Formula	Symmetry	Case	lab value	Functional	Remark	Result
Rb2KEuF6	P2_1/c, monoclinic	-	-	r2SCAN shifted to the HSE06 gap	-	n(0) 1.38; ε_inf 1.90; optical constant n at 589 nm 1.38; zero-frequency electronic birefringence Δn(0) 0.002; birefringence at 589 nm 0.002; reciprocal dispersive power 130
Ti3V4Mo2	C2/m	-	-	r2SCAN	metallic, and in good metals electrons carry most of the heat	bulk modulus divided by modulus of rigidity 2.63; speed of longitudinal sound waves 5.79 km s⁻¹; transverse speed of sound 2.91 km s⁻¹; average elastic wave velocity vm 3.26 km s⁻¹; Debye characteristic temperature 393 K; κph,min 1.1 W m-1 K-1
BaSr2Pd9	R-3m	-	-	r2SCAN	-	B0 101 GPa
AuAsTe(001) surface	C2/m, monoclinic	19.7-Å-thick slab	-	PBEsol	-	density of states within about 0.2 eV of the Fermi energy 0.271 states/eV per atom
Ag2S3(001) surface	C2/c, monoclinic	-	-	r2SCAN	-	surface ionization potential 5.58 eV
Co3Ni2Rh2	C2/m, monoclinic	-	-	r2SCAN	-	ΔEf 0.01 eV per atom
LiFePO4	Pnma	-	refractive index = 1.702 (triphylite, at 589 nm, greatest principal value), size of the birefringence = 0.008 (triphylite)	PBE+U	of the electrons alone, at long wavelengths	refr. index 1.77; birefringence Δn 0.0264
NbSb2(20-1)/SrAg5(10-10)	-	-	-	r2SCAN+rVV10	-	ideal work of separation 1.74 J m⁻²; minimum atom–atom distance between film and substrate 2.88 Å; contact potential 1.78 eV